Simulation summary

DFT-r2SCAN gives ε-Cu15Si4 a states at the Fermi level of 0.20 per eV per atom.

DFT-r2SCAN predicts that LaCoRu (Imma) has a states at the Fermi level of 0.62 per eV per atom.

DFT-r2SCAN gives Cr2Ni3Rh3 (Pmmm) a states at the Fermi level of 0.88 per eV per atom.

DFT-r2SCAN predicts that CaCuP2 (Fmm2) has a states at the Fermi level of 0.42 per eV per atom.

DFT-r2SCAN predicts that CoRu4Ir4 (I4/mmm) has a states at the Fermi level of 0.89 per eV per atom.

DFT-r2SCAN gives Sc3SiTe2 (C2/m) a states at the Fermi level of 0.43 per eV per atom.

DFT-r2SCAN predicts that Y7Au2S2 (Imm2) has a states at the Fermi level of 0.51 per eV per atom.

DFT-r2SCAN gives Cu5Au5Zn2 (C2/m) a states at the Fermi level of 0.27 per eV per atom.

DFT-r2SCAN predicts that Sc6Au2CO (Fm-3m) has a states at the Fermi level of 1.14 per eV per atom.

DFT-r2SCAN predicts that Sc6C2ON2 (C2/m) has a states at the Fermi level of 0.21 per eV per atom.

DFT-r2SCAN predicts that La2ScAg (P4mm) has a states at the Fermi level of 0.86 per eV per atom.

r2SCAN+rVV10 gives RaCuS3 (P21) a states at the Fermi level of 0.58 per eV per atom.

DFT-r2SCAN predicts that YMnZn11 (C2/m) has a states at the Fermi level of 0.22 per eV per atom.

DFT-r2SCAN predicts that MnRh7 (Fm-3m) has a states at the Fermi level of 1.06 per eV per atom.

DFT-r2SCAN predicts that La2Zn12Al5 (R-3m) has a states at the Fermi level of 0.32 per eV per atom.

DFT-r2SCAN predicts that Hf5PtZn4 (P4/mmm) has a states at the Fermi level of 0.50 per eV per atom.

DFT-r2SCAN gives RhTi4S8 (C2/m) a states at the Fermi level of 0.46 per eV per atom.

DFT-r2SCAN predicts that Mn3Rh4Sb (I4/mmm) has a states at the Fermi level of 0.20 per eV per atom.

DFT-r2SCAN predicts that ordered IrGa0.5Al0.5 (Fm-3m) has a states at the Fermi level of 0.24 per eV per atom.

DFT-r2SCAN predicts that Ba6PtAu2 (P21/c) has a states at the Fermi level of 0.75 per eV per atom.

DFT-r2SCAN gives CuAg14Zn (Amm2) a states at the Fermi level of 0.29 per eV per atom.

DFT-r2SCAN predicts that YCoSiN (P4/nmm) has a states at the Fermi level of 0.45 per eV per atom.

DFT-r2SCAN predicts that EuPdPtAl2 (P4/nmm) has a states at the Fermi level of 0.71 per eV per atom.

DFT-r2SCAN predicts that SrCaGe3 (Cmcm) has a states at the Fermi level of 0.32 per eV per atom.